DFT results

trigonal CaCl6CrRb (space group P-31c, No. 163); r2SCAN+U+rVV10; magnitude of the Ca quadrupole coupling constant: 1.41 MHz; highest nuclear quadrupole resonance frequency of calcium: 0.302 MHz; chromium electric field gradient (Vzz): -0.134 ×10²¹ V/m²; EFG asymmetry parameter η at the Cr site: 0.00; magnitude of the Cr quadrupole coupling constant: 0.485 MHz; highest nuclear quadrupole resonance frequency of chromium: 0.243 MHz
orthorhombic LaNiRh2Sc2Sn3 (space group Amm2, No. 38); r²SCAN; computed E_gap with SO coupling: 0.00 eV
hexagonal GaOSbSr (space group P63mc, No. 186), positive charge carriers (holes); HSE06+SOC; 300 K Seebeck coefficient when doped to 1e+18 carriers per cubic centimeter: 373 uV/K; 300 K Seebeck coefficient when doped to 1e+19 carriers per cubic centimeter: 189 uV/K; 300 K Seebeck coefficient when doped to 1e+20 carriers per cubic centimeter: 62 uV/K
film of Au3Ru on a-Al2O3; r2SCAN with HSE06 band edges (remark: a learned potential made the glass; doubtful); p-type SBH: 3.44 eV
orthorhombic GaMgO4Sc (space group Imma, No. 74), Si incorporated on the Ga sublattice, at the allowed chemical potentials that minimize its formation energy; r2SCAN with HSE06 band edges; formation energy ΔEf with the Fermi level at the center of the bandgap: -0.21 eV
MgCrVO4 (space group Imma); GW (G0W0@r2SCAN); VBM splitting between the two spin channels: 1.03 eV; absolute energy difference between the majority- and minority-spin CBMs: 1.00 eV; Z(VBM): 0.62; Z_CBM: 0.63
monoclinic Br3Sc2 (space group C2/m, No. 12); r2SCAN+rVV10; energy separation ΔE to the next valence band: 0.17 eV
low quartz (silicon(IV) oxide); r²SCAN (remark: signs depend on the cell's orientation); piezoelectric constant d11: 2.4 pC/N; piezoelectric constant d14: -0.7 pC/N [measured: piezoelectric coefficient d14 0.73 pC/N (quartz, single crystal, magnitude; sign printed as ±)]